Calculated properties

orthorhombic V2WRh5 [Pbam, #55] | r2SCAN meta-GGA | bulk resistivity times mean free path along the axis where the product is largest: 15.7 ×10⁻¹⁶ Ω m²
D022 tantalum trialuminide [I4/mmm, #139] | HSE06 + spin-orbit coupling | intrinsic conductivity normalised by the relaxation time τ at room temperature: 51 ×10¹⁸ per Ω m s | intrinsic conductivity normalised by the relaxation time τ at 600 K: 58 ×10¹⁸ per Ω m s | intrinsic conductivity normalised by the relaxation time τ at 900 K: 65 ×10¹⁸ per Ω m s
orthorhombic CsTbZnSe3 [Cmcm, #63], Zr on the Tb site (ZrTb) | r2SCAN+rVV10 with HSE06 band edges | free-to-bound emission linewidth at room temperature (hole capture in charge state 0): 0.32 eV
zinc-blende gallium antimonide, interstitial Ga (Ga_i) | a hydrogen-like model (on r2SCAN+rVV10's band mass) (remark: a hydrogen-like estimate) | DD-RSH-CAM donor ionization energy: 0.00 eV | min(ET − EV, EC − ET) for the deepest defect level in DD-RSH-CAM: 0.00 eV
hexagonal Cs6K3GaSb4 [P63/mmc, #194] | HSE06 hybrid DFT | computed minimum direct band gap: 1.40 eV | computed band gap with SOC: 1.34 eV | computed minimum direct band gap with spin-orbit coupling: 1.34 eV
Sc2NiAs [Amm2], -3% biaxial strain in the (001) plane, other dimensions held | r2SCAN meta-GGA | frequency of the lowest Γ-point optical mode (negative values denote imaginary frequencies): 143.7 cm^-1
monoclinic Ag2HgSnS3Se [Cm, #8], uniaxial strain ε = -2% along [010] | AM05 | strain energy per atom: 1.411 meV/atom | uniaxial stress σ (positive in tension): -0.880 GPa
orthorhombic VBi [Pmma, #51] | r2SCAN+rVV10 | net spin magnetisation including spin-orbit coupling: 0.06 μB per formula unit
tetragonal Al2SeS2 (100) surface [I41md, #109], terminated by Al over a half layer of S and Al2Se2S2, from the bulk band edges | HSE06 hybrid DFT | surface electron affinity: 2.78 eV
monoclinic Li2TiVO4 [P2/m, #10] | HSE06 hybrid DFT | computed bandgap: 0.90 eV
monoclinic AgAuS2 [C2/m, #12], at a temperature of 300 K | r2SCAN+rVV10 | phonon thermal conductivity: 3.8 W/(m·K) | κL (isotopically pure): 3.8 W/(m·K) | lattice thermal conductivity κL for 100 nm grains: 3.2 W/(m·K) | thermal diffusivity α (lattice only): 2.0 mm²/s | constant-volume heat capacity: 1.91 MJ/(m³ K) | heat-capacity-weighted anharmonic phonon linewidth as a percentage of frequency: 2.1
BaSrIr2Rh4In8 [P2/m] | HISS+SOC | electronic DOS in a window of about ±0.4 eV centered on the Fermi energy: 0.385 states/eV per atom